Calculated properties

At the r²SCAN level, potassium formate [Cmcm] shows a shear modulus of 11 GPa and a Young's modulus of elasticity of 29 GPa.

According to r2SCAN+rVV10, Zn(BF4)2 [C2/m] has a magnitude of the B quadrupole coupling constant of 0.799 MHz and a highest B NQR frequency of 0.400 MHz.

At the r²SCAN level, Ba3Mg2Au4Zn2 [P-3m1] shows an interband ε2 at 0.5 eV of 56, an interband ε2 at 0.75 eV of 40, an interband ε2 at 1 eV of 30, an interband ε2 at 1.25 eV of 28, an interband ε2 at 1.5 eV of 21 and an interband ε2 at 2 eV of 13.

At the r2SCAN+rVV10 level, a-As29Sb22Te19Se30 (at.%) (remark: a learned potential made the glass; its conductivities tend to be high) shows a Cahill–Pohl κ_min at 300 K of 0.26 W/m-K, a Cahill minimum lattice thermal conductivity κ_min at high temperature of 0.26 W/m-K, a compressional wave velocity of 2.25 km s⁻¹ and a transverse sound velocity of 1.20 km s⁻¹.

At the r2SCAN + SOC level, TmAgTe2 [P-421m] (remark: The undoped crystal's own electrons and holes change the coefficient by 10 μV/K or more up to 10¹⁸ per cm³ at 900 K, and the second set's often at heavier doping and lower temperature too. Those values hang on the gap, and on giving electrons and holes the same relaxation time. r2SCAN usually makes a gap too narrow. In the DFT code and without spin-orbit coupling, HSE06 gives these bands a gap of 1.40 eV) shows a relaxation-time-normalized electrical conductivity of the undoped crystal parallel to the a axis at 600 K of 0.00024 ×10¹⁸ per Ω m s, a relaxation-time-normalized electrical conductivity of the undoped crystal parallel to the a axis at 900 K of 0.012 ×10¹⁸ per Ω m s, a c-axis electrical conductivity per relaxation time σ/τ of the undoped material at 600 K of 0.00039 ×10¹⁸ per Ω m s and a c-axis electrical conductivity per relaxation time σ/τ of the undoped material at 900 K of 0.021 ×10¹⁸ per Ω m s.

According to rMS-RPBEl, LaScPd2InGa [P2/m] ((1+1) SL) has a calculated band gap of 0.0 eV.

At the PBEsol level, Al6P2AsSb3 [P3m1] shows a heat of formation of -0.3 eV/atom.

At the r2SCAN+SOC level, ZrNiCuAl [P-6m2] shows a V/N of 15 Å3/atom.

According to HSE06, CoSnCl5F [P1] has a calculated band gap of 3.1 eV.

At the PBEsol level, LiMgP [P63mc] shows a C13 of 25.34 GPa, a C33 of 62.89 GPa, a C44 of 28.08 GPa, a Poisson's ratio (Voigt–Reuss–Hill average) of 0.245, an isotropic aggregate VP of 6.773 km s⁻¹ and an aggregate shear-wave velocity VS of 3.934 km s⁻¹.

According to r²SCAN, La2MgPd3Si4 [P-4m2] has a 5d-projected local density of states at the Fermi level per eV per lanthanum atom of 0.48, a 4f-projected local density of states at the Fermi level per eV per lanthanum atom of 0.082, a 4d-projected local density of states at the Fermi level per eV per palladium atom of 0.18 and a 3p-projected local density of states at the Fermi level per eV per silicon atom of 0.35.

At the r2SCAN+rVV10 level, K2ScNpS4 [P2/m] shows a Sc atomic magnetic moment μ(Sc) of 0.05 Bohr magnetons and a Np atomic magnetic moment μ(Np) of 3.58 Bohr magnetons.

According to r²SCAN, alpha-zinc pyrophosphate [C2/c] has an electron density-of-states effective mass of 0.44 m_0, a Nc at 300 K of 7.4e+18 per cm³, a ΔE to next CB of 1.61 eV, a hole effective mass of 2.0 m_0, a density of states effective mass of holes of 2.5 m_0 and an effective DOS Nv (T = 300 K) of 1e+20 per cm³.

According to HSE06+BSE, YSF [Pnma] (-2% biaxial strain in the (001) plane) has a binding energy of the lowest zero-momentum exciton of 0.726 eV, a first bright exciton energy EX of 3.767 eV and a RI at 589 nm (incl. excitons) of 2.349.

At the r²SCAN level, TaCuAl [Amm2] shows a shear modulus of 112 GPa, a Young's modulus of elasticity of 280 GPa, a Poisson's ratio σ of 0.25, a ρ_calc of 10.5 g/cc, a bulk modulus (K) of 184 GPa and a universal anisotropy of 0.01.

At the HSE06 level, Mg on the Ag site in AgMg2AlSe4 [I-42m] shows a (+1/0) thermodynamic transition level above the valence band edge of 2.86 eV and a (+1/0) thermodynamic transition level below the conduction band edge of 0.05 eV.